With DFT (r2SCAN), we obtain for HoPdGa$_4$ (space group Cmcm, No. 63) a ρ$_{calc}$ of 8.54 g/cm^3, a decomposition energy (negative if stable) of 29 meV per atom and a N(E$_F$) of 0.25 per eV per atom.
Calculations on SrLaPd$_2$As$_2$ (space group Imm2, No. 44) with DFT (r2SCAN) yield a near-Fermi-level density of states (DOS, window half-width ≈ 0.4 eV) of 0.323 states/eV per atom.
With DFT (r2SCAN), we obtain for La3Pt4In2Ge2 (space group P-3m1) a Ge-4p N(E$_F$) per eV per Ge atom of 0.49.
With r2SCAN+rVV10 with HSE06 band edges, we obtain for K$_2$Se (110) covered by cubic ZnS (110) a VBM of ZnS relative to K$_2$Se of 0.385 eV and a CBM of ZnS relative to K$_2$Se of 0.828 eV.
Calculations on Tl$_4$AtBr$_3$ (space group Cmmm, No. 65) with r2SCAN+rVV10 yield an energy above the ground-state hull of 39 meV per atom, a ρ$_{calc}$ of 6.93 g/cm^3 and an E$_{form}$ (SOC) of -0.725 eV/atom.
Calculations on Al$_{Sn}$ in Au$_8$Sn (space group I4/mmm, No. 139) (sublattice concentration 1/8) with PET-MAD-S 1.6 (machine-learned potential) yield a substitution energy of -0.8 eV.
Calculations on Y$_2$Ir$_3$AlSi$_4$ (space group P$\bar{4}$m2, No. 115) with DFT (r2SCAN) yield a DOS at E$_F$ with SOC of 0.46 per eV per atom and a cohesive energy E$_c$ including the spin-orbit interaction of 5.94 eV/atom.
With DFT (r2SCAN), we obtain for Zn$_2$MnPN$_4$ (space group Amm2, No. 38) a Voigt–Reuss–Hill shear modulus of 93.88 GPa, a VRH-averaged elastic modulus E of 241.8 GPa, a maximum local spin moment of 3.472 Bohr magnetons, a Hill-averaged Poisson ratio of 0.287, a polycrystalline P-wave velocity of 7.706 km/s and a polycrystalline transverse sound velocity of 4.208 km/s.
Calculations on W3MoSe4S4 (space group P-6m2) with r2SCAN and r2SCAN+rVV10 yield a max. EO coefficient r$_{ij}$ of 0.31 pm/V, a max. electro-optic FOM (n³r) of 16.7 pm/V and a max. EO figure of merit n³r/ε$_r$ (ε$_r$ parallel to the field) of 1.17 pm/V.
With DFT (r2SCAN), we obtain for Ag$_2$In$_6$Sn (space group C2/m, No. 12) a N(E$_F$) of 0.37 per eV per atom.
With DFT (r2SCAN), we obtain for Pd$_3$SnSb$_2$ (space group P2$_1$/m, No. 11) a L* of 82, an a* value of 1, a yellowness (b*) of 5 and a C*$_{ab}$ of 5.
Calculations on HfTiNb14 (space group Cmmm) with DFT (r2SCAN) yield an ε$_2$ at 3 eV excluding the intraband (Drude) term of 18 and an ε$_2$ at 5 eV excluding the intraband (Drude) term of 17.
Calculations on Zr$_2$GeN (space group P6$_3$/mmc, No. 194) with DFT (r2SCAN) yield a Drude plasma frequency of 5.67 eV, an rms electron group velocity at E$_F$ of 7.14 ×10⁵ m/s, a figure of merit ρ$_{0λ}$ of 11.3 ×10⁻¹⁶ Ω m², a minimum unscreened plasma frequency of 3.62 eV, a largest principal plasma frequency of 6.46 eV and a resistivity–mean free path product along the best axis of 8.74 ×10⁻¹⁶ Ω m².
Calculations on ScHf$_3$C$_2$S$_2$ (space group P3m1, No. 156) with DFT (r2SCAN) yield a unit-cell edge length a of 3.387 Å, a length of lattice vector c of 12.01 Å, a ρ$_{calc}$ of 9.302 g/cm^3 and a ⟨d$_{NN}$⟩ of 2.379 Å.
With DFT (r2SCAN), we obtain for the (130) surface plane of Y$_2$AlSi$_2$ (space group Immm, No. 71) a surface energy σ of 1.3 J/m2.
With DFT (r2SCAN), we obtain for GaF$_2$ (space group C2/c, No. 15) a dE_g/dP of -116 meV/GPa, a calculated volume deformation potential of the band gap a$_V$ of 4.66 eV, a calculated derivative of the smallest direct gap with respect to ln V of 4.66 eV and a bulk modulus −V(∂P/∂V) of 40.1 GPa.